Simulation summary

Sr₄Cu₄Sc₃AlN₄ (space group I4mm) | SevenNet-0 (machine-learned potential) | cell volume: 630.6 Å³ | number of atoms in the cell: 32 | volume per atom: 19.71 Å³